{"compound": "Ag3Lu5F18", "space_group": "P-6, hexagonal", "method": "HSE06", "total spin moment per formula unit [μB]": 0.00}